Computed values

We ran r2SCAN shifted to the HSE06 gap on La2Ti3O9 in P63/m and found that its photon energy hν at the 1 per micron onset of direct absorption is 5.70 eV, its calculated absorption onset energy minus bandgap is 0.16 eV, its photon energy hν at the 10 per micron onset of direct absorption is 5.87 eV, its absorption coefficient at 589 nm from direct transitions is 0.00 per μm and its ideal solar cell efficiency η (thickness L = 0.5 μm, direct absorption) is 0.0 %. When melt-quenched amorphous Ge32Sb16Te21Se31 is calculated with r2SCAN with HSE06's shift (remark: a learned potential made the glass), the n (λ = 1550 nm) is 4.118. We ran MS2 on corundum-type Mg4Ta2O9 and found that its calculated direct band gap is 4.495 eV. We ran r2SCAN + SOC on p-type transport in PdSiSe3 in C2/m (remark: The undoped crystal's own electrons and holes change the coefficient by 10 μV/K or more up to 10¹⁸ per cm³ at 900 K, and the second set's often at heavier doping and lower temperature too. Those values hang on the gap, and on giving electrons and holes the same relaxation time. r2SCAN usually makes a gap too narrow) and found that its thermoelectric power at room temperature and a carrier density of 1e+18 cm⁻³ is 593 μV K⁻¹, its thermoelectric power at room temperature and a carrier density of 1e+19 cm⁻³ is 396 μV K⁻¹, its thermoelectric power at room temperature and a carrier density of 1e+20 cm⁻³ is 220 μV K⁻¹ and its thermoelectric power at room temperature and a carrier density of 1e+21 cm⁻³ is 107 μV K⁻¹. We ran r2SCAN+rVV10 on SbSiTe4 in P-3 and found that its density is 5.40 g cm⁻³, its formation energy ΔEcp relative to the most competing phases is 57 meV per atom and its cohesive energy is 3.00 eV atom⁻¹. We ran MACE-MPA-0 (machine-learned potential) on BaCaSbH in P63mc and found that its VRH shear modulus G is 15.97 GPa, its VRH Young's modulus is 40.18 GPa, its elastic stiffness coefficient c11 is 49.70 GPa, its elastic stiffness coefficient c12 is 21.49 GPa, its elastic stiffness coefficient c13 is 18.72 GPa and its elastic stiffness coefficient c33 is 35.87 GPa. When hexagonal NiSb is calculated with revTPSS, the calculated energy band gap is 0.0 eV. We ran DFT-PBEsol on LiGaSeS in I212121 (+1.5% biaxial strain in the (001) plane, other dimensions held) and found that its elastic strain energy is 2.530 meV per atom and its mean biaxial stress (tension positive) is 1.230 GPa. We ran r2SCAN+rVV10 on RhSbAs in P21/c and found that its net spin moment is 0.0 Bohr magnetons per atom. We ran r2SCAN shifted to the HSE06 gap on CsSeF6 in R-3m and found that its calculated absorption onset energy minus bandgap is 0.06 eV, its photon energy hν at the 10 per micron onset of direct absorption is 1.93 eV, its absorption coefficient at 589 nm from direct transitions is 0.20 per μm and its ideal solar cell efficiency η (thickness L = 0.5 μm, direct absorption) is 7.0 %. When electrons in ilmenite CdTiO3 in R-3 is calculated with HSE06 + SOC, the maximum S²σ/τ at room temperature is 23 ×10¹⁰ W/(m K² s), the maximum S²σ/τ at 600 K is 39 ×10¹⁰ W/(m K² s) and the maximum S²σ/τ at 900 K is 47 ×10¹⁰ W/(m K² s). We ran r2SCAN+rVV10 with HSE06 band edges on Ni on Ge's site in GeSb2Te4 in R3m (in the growth that favours it most) and found that its ΔHf (EF = E_VBM + Eg/2) is 0.88 eV. When Pt2B in P63/mmc is calculated with PET-OMat-S (machine-learned potential), the ΔHf is -0.2 eV atom⁻¹. When CdH10C8O12 in P-1 is calculated with DFT-HSE06, the calculated Eg (direct) is 4.10 eV and the calculated electronic band gap Eg with SOC included is 4.10 eV. When Zn3MnFe8O16 in P-4m2 is calculated with r2SCAN+U, the rms displacement of O along c at 298 K is 0.071 Å and the rms displacement of O perpendicular to c at 298 K is 0.071 Å. We ran DFT-r2SCAN on YRhH3 in Cmcm and found that its ωp is 3.99 eV, its root-mean-square Fermi velocity is 8.01 ×10⁵ m/s, its resistivity–mean free path product (ρλ) is 25.3 ×10⁻¹⁶ Ω m², its ωp,min is 0.63 eV, its maximum plasma frequency is 6.86 eV and its resistivity–mean free path product along the best axis is 8.58 ×10⁻¹⁶ Ω m².